SrTiVO5 (space group C2/c) by SOGGA -> DOS within ~0.4 eV of EF 0.376 states/eV per atom, spin polarization around the Fermi energy 64.21 %, highest spin moment of any atom 0.705 μ_B
tetragonal BaMn2Sb2O (space group P4/mmm, tetragonal), with the lattice vectors of BaMn2As2O by DFT-LDA -> DOS within ~0.4 eV of EF 0.707 states/eV per atom, highest spin moment of any atom 2.736 μ_B
Zr4ZnN3 (space group P63/mmc), neutral Zn interstitial, 48-atom cell by HSE06 hybrid DFT -> DOS within ~0.4 eV of EF 0.242 states/eV per atom
orthorhombic Mo11Cr (space group Cmmm, orthorhombic) by GGA-PBEsol -> DOS within ~0.4 eV of EF 0.682 states/eV per atom
tetragonal W2CoNi (space group I4/mmm, tetragonal) by DFT-LDA -> DOS within ~0.4 eV of EF 0.815 states/eV per atom, highest Gamma-point phonon wavenumber of the calculated cell 237.1 1/cm, highest spin moment of any atom 0.000 μ_B
tetragonal Ga5AlSn (space group P4/mmm, tetragonal) by GGA-PBEsol -> DOS within ~0.4 eV of EF 0.393 states/eV per atom
tetragonal Sc2Pd9Te (space group P4/mmm, tetragonal), P atom occupying a Te lattice site (PTe), site fraction 1/4 by HSEsol -> DOS within ~0.4 eV of EF 0.276 states/eV per atom
trigonal Au2CuSn3 (space group P312, trigonal), neutral Sn self-interstitial (Sn_i), periodic cell with 36 atoms by GGA-PBEsol -> DOS within ~0.4 eV of EF 0.349 states/eV per atom
monoclinic CaMgAg2 (space group C2/m, monoclinic) by HSE06 hybrid DFT -> DOS within ~0.4 eV of EF 0.413 states/eV per atom
tetragonal ScFe2Al4 (space group I4/mmm, tetragonal), Tl atom occupying an Al lattice site (TlAl), site fraction 1/16 by r2SCAN meta-GGA -> DOS within ~0.4 eV of EF 0.508 states/eV per atom, spin polarization around the Fermi energy -16.56 %, total spin moment ms of the cell 17.43 μ_B, highest spin moment of any atom 2.455 μ_B
Sc6Ru6ZnGa17 (space group Fm-3m) by r2SCAN+SOC -> DOS within ~0.4 eV of EF 0.347 states/eV per atom
hexagonal Ru2B3 (space group P63/mmc, hexagonal), Cl atom occupying a B lattice site (ClB) (6-fold site), site fraction 1/24 by r2SCAN meta-GGA -> DOS within ~0.4 eV of EF 0.336 states/eV per atom
monoclinic LaPdPtGe2 (space group C2, monoclinic) by optB88-vdW -> DOS within ~0.4 eV of EF 0.530 states/eV per atom
monoclinic SnPt2S2Se4 (space group Cm, monoclinic), neutral vacancy on the Se sublattice (VSe) (site 2 of 4), periodic cell with 36 atoms by rVV10 (remark: doubtful: the average over energy may be far from the value at the Fermi level itself, and can even change the other way) -> DOS within ~0.4 eV of EF 0.216 states/eV per atom
monoclinic CoNi2Fe3 (space group C2/m, monoclinic) by r2SCAN meta-GGA (remark: doubtful: it relaxed to a cell whose proportions differ from the given one's by over 8%) -> DOS within ~0.4 eV of EF 0.750 states/eV per atom, spin polarization around the Fermi energy -65.07 %, shear modulus (VRH average) 62.31 GPa, Young's modulus (Voigt–Reuss–Hill average) 167.8 GPa, highest Gamma-point phonon wavenumber of the calculated cell 291.3 1/cm, highest spin moment of any atom 3.051 μ_B
Au7CuIn2Sb2 (space group C2/m) by GGA-PBEsol -> DOS within ~0.4 eV of EF 0.382 states/eV per atom
monoclinic Y3Pt2Ni (space group P21/m, monoclinic) by r2SCAN-L -> DOS within ~0.4 eV of EF 0.652 states/eV per atom
Pd2Ni3GeSi3 (space group Amm2) by GGA-PBEsol -> DOS within ~0.4 eV of EF 0.359 states/eV per atom
TaSi2 (space group P3112), Re substituting for Si, 1 in 18 by HISS+SOC -> DOS within ~0.4 eV of EF 0.262 states/eV per atom
NbCu2 (space group Cmcm), on the lattice of VCu2 by r2SCAN meta-GGA -> DOS within ~0.4 eV of EF 0.570 states/eV per atom
rhombohedral Mg4Co2Zn3Cd3 (space group R-3m, rhombohedral), (1+1) SL by BLYP -> DOS within ~0.4 eV of EF 0.523 states/eV per atom, spin polarization around the Fermi energy -9.46 %, highest spin moment of any atom 0.458 μ_B
tetragonal Ti2Si (space group I4/mcm, tetragonal) by DFT-LDA -> DOS within ~0.4 eV of EF 0.699 states/eV per atom
L12 Cu3Al by rMS-RPBEl -> DOS within ~0.4 eV of EF 0.298 states/eV per atom
CuAgAlFeS4 (space group I-4), 1 + 1 superlattice by GGA-PBEsol (remark: not the ground state) -> DOS within ~0.4 eV of EF 0.479 states/eV per atom, spin polarization around the Fermi energy -11.79 %, highest spin moment of any atom 3.277 μ_B